Ba₂TeSe₃ (#71); HSE06 + SOC; thermoelectric power of the undoped crystal at room temperature -3 μV/K; thermoelectric power of the undoped crystal at 600 K -2 μV/K; thermoelectric power of the undoped crystal at 900 K -8 μV/K
CoPSe (P21/c); r²SCAN + SOC (remark: The undoped crystal's own electrons and holes change the coefficient by 10 μV/K or more up to 10¹⁹ per cm³ at 600 K and up to 10²⁰ at 900 K, and the second set's often at heavier doping and lower temperature too. Those values hang on the gap, and on giving electrons and holes the same relaxation time. r2SCAN usually makes a gap too narrow. HSE06 gives these bands a gap of 0.92 eV); thermoelectric power of the undoped crystal along its lowest-resistivity direction at room temperature 279 μV/K; thermoelectric power of the undoped crystal along its lowest-resistivity direction at 600 K 144 μV/K; thermoelectric power of the undoped crystal along its lowest-resistivity direction at 900 K 93 μV/K; undoped Seebeck coefficient along the second-best conducting direction at room temperature 386 μV/K; undoped Seebeck coefficient along the second-best conducting direction at 600 K 219 μV/K; undoped Seebeck coefficient along the second-best conducting direction at 900 K 161 μV/K
BaYAgSe3 (Cmcm); HSE06 + SOC; thermoelectric power of the undoped crystal at 900 K -148 μV/K
CdZnGe₂As₄ (#82); r²SCAN + SOC (remark: The undoped crystal's own electrons and holes change the coefficient by 10 μV/K or more up to 10¹⁹ per cm³ at 600 K and up to 10¹⁹ at 900 K, and the second set's often at heavier doping and lower temperature too. Those values, of which some even have their sign reversed, hang on the gap, and on giving electrons and holes the same relaxation time. r2SCAN usually makes a gap too narrow. HSE06 gives these bands a gap of 0.69 eV); thermoelectric power of the undoped crystal at room temperature -344 μV/K; thermoelectric power of the undoped crystal at 600 K -169 μV/K; thermoelectric power of the undoped crystal at 900 K -116 μV/K
NbAs (I41md); r²SCAN + SOC (remark: The undoped crystal's own electrons and holes change the coefficient by 10 μV/K or more up to 10²⁰ per cm³ at 300 K, up to 10²⁰ at 600 K and up to 10²¹ at 900 K, and the second set's often at heavier doping and lower temperature too. Those values, of which some even have their sign reversed, hang on the overlap, and on giving electrons and holes the same relaxation time. r2SCAN can close a real gap. HSE06 gives these bands no gap); thermoelectric power of the undoped crystal at room temperature -15 μV/K; thermoelectric power of the undoped crystal at 600 K -9 μV/K; thermoelectric power of the undoped crystal at 900 K -10 μV/K
Ga₂SbAs (#122); r²SCAN + SOC (remark: The undoped crystal's own electrons and holes change the coefficient by 10 μV/K or more up to 10¹⁸ per cm³ at 900 K, and the second set's often at heavier doping and lower temperature too. Those values hang on the gap, and on giving electrons and holes the same relaxation time. r2SCAN usually makes a gap too narrow. HSE06 gives these bands a gap of 0.97 eV); undoped thermopower at room temperature with ∇T along a -744 μV/K; undoped thermopower at 600 K with ∇T along a -374 μV/K; undoped thermopower at 900 K with ∇T along a -283 μV/K; thermoelectric power of the undoped crystal parallel to the c axis at room temperature -733 μV/K; thermoelectric power of the undoped crystal parallel to the c axis at 600 K -371 μV/K; thermoelectric power of the undoped crystal parallel to the c axis at 900 K -274 μV/K
CsSb2S4 (P-1); HSE06 + SOC; thermoelectric power of the undoped crystal along its lowest-resistivity direction at 900 K -814 μV/K; undoped Seebeck coefficient along the second-best conducting direction at 900 K 369 μV/K
BaAg2GeSeS3 (Cm); r²SCAN + SOC (remark: The undoped crystal's own electrons and holes change the coefficient by 10 μV/K or more up to 10¹⁸ per cm³ at 900 K, and the second set's often at heavier doping and lower temperature too. Those values hang on the gap, and on giving electrons and holes the same relaxation time. r2SCAN usually makes a gap too narrow. HSE06 gives these bands a gap of 1.44 eV); thermoelectric power of the undoped crystal along its lowest-resistivity direction at 600 K -301 μV/K; thermoelectric power of the undoped crystal along its lowest-resistivity direction at 900 K -214 μV/K; undoped Seebeck coefficient along the second-best conducting direction at 600 K -314 μV/K; undoped Seebeck coefficient along the second-best conducting direction at 900 K -225 μV/K; intrinsic Seebeck coefficient along the least conductive principal axis at 600 K -368 μV/K; intrinsic Seebeck coefficient along the least conductive principal axis at 900 K -260 μV/K
rock salt ZrC; HSE06 + SOC; thermoelectric power of the undoped crystal at room temperature -9 μV/K; thermoelectric power of the undoped crystal at 600 K -15 μV/K; thermoelectric power of the undoped crystal at 900 K -19 μV/K
Cu₂CdIn₂Se₅ (#8); r²SCAN + SOC (remark: The undoped crystal's own electrons and holes change the coefficient by 10 μV/K or more up to 10¹⁹ per cm³ at 300 K, up to 10²⁰ at 600 K and up to 10²⁰ at 900 K, and the second set's often at heavier doping and lower temperature too. Those values, of which some even have their sign reversed, hang on the gap, and on giving electrons and holes the same relaxation time. r2SCAN can close a real gap. HSE06 gives these bands a gap of 0.58 eV); thermoelectric power of the undoped crystal along its lowest-resistivity direction at room temperature 32 μV/K; thermoelectric power of the undoped crystal along its lowest-resistivity direction at 600 K 22 μV/K; thermoelectric power of the undoped crystal along its lowest-resistivity direction at 900 K 8 μV/K; undoped Seebeck coefficient along the second-best conducting direction at room temperature -67 μV/K; undoped Seebeck coefficient along the second-best conducting direction at 600 K -73 μV/K; undoped Seebeck coefficient along the second-best conducting direction at 900 K -77 μV/K
Ba₂HfSe₂S₂ (#139); HSE06 + SOC; undoped thermopower at 600 K with ∇T along a -915 μV/K; undoped thermopower at 900 K with ∇T along a -635 μV/K; thermoelectric power of the undoped crystal parallel to the c axis at 600 K 1300 μV/K; thermoelectric power of the undoped crystal parallel to the c axis at 900 K 979 μV/K
LaAgSnTe₃ (#11); HSE06 + SOC; thermoelectric power of the undoped crystal at 600 K 336 μV/K; thermoelectric power of the undoped crystal at 900 K 199 μV/K
Li4Ba3Sb4 (Immm); r²SCAN + SOC (remark: The undoped crystal's own electrons and holes change the coefficient by 10 μV/K or more up to 10²⁰ per cm³ at 300 K, up to 10²⁰ at 600 K and up to 10²⁰ at 900 K, and the second set's often at heavier doping and lower temperature too. Those values, of which some even have their sign reversed, hang on the overlap, and on giving electrons and holes the same relaxation time. r2SCAN can close a real gap. HSE06 gives these bands a gap of 0.02 eV); undoped thermopower at room temperature with ∇T along a 59 μV/K; undoped thermopower at 600 K with ∇T along a 80 μV/K; undoped thermopower at 900 K with ∇T along a 82 μV/K; thermopower S (undoped, b direction, 300 K) -35 μV/K; thermopower S (undoped, b direction, 600 K) -49 μV/K; thermopower S (undoped, b direction, 900 K) -62 μV/K
MoP2 (Cmc21); r²SCAN + SOC (remark: The undoped crystal's own electrons and holes change the coefficient by 10 μV/K or more up to 10²¹ per cm³ at 300 K, up to 10²¹ at 600 K and up to 10²¹ at 900 K, and the second set's often at heavier doping and lower temperature too. Those values, of which some even have their sign reversed, hang on the overlap, and on giving electrons and holes the same relaxation time. r2SCAN can close a real gap. HSE06 gives these bands no gap); thermoelectric power of the undoped crystal parallel to the c axis at room temperature 7 μV/K; thermoelectric power of the undoped crystal parallel to the c axis at 600 K 10 μV/K; thermoelectric power of the undoped crystal parallel to the c axis at 900 K 10 μV/K
BaNiC₂ (#38); HSE06 + SOC; thermoelectric power of the undoped crystal at 600 K 70 μV/K; thermoelectric power of the undoped crystal at 900 K 25 μV/K
BaIn₂P₂ (#11); HSE06 + SOC; thermoelectric power of the undoped crystal along its lowest-resistivity direction at 600 K -624 μV/K; thermoelectric power of the undoped crystal along its lowest-resistivity direction at 900 K -444 μV/K; undoped Seebeck coefficient along the second-best conducting direction at 600 K -14 μV/K; undoped Seebeck coefficient along the second-best conducting direction at 900 K 142 μV/K; intrinsic Seebeck coefficient along the least conductive principal axis at 600 K 753 μV/K; intrinsic Seebeck coefficient along the least conductive principal axis at 900 K 524 μV/K
CuGaSeS (#24); HSE06 + SOC; thermoelectric power of the undoped crystal at 900 K -620 μV/K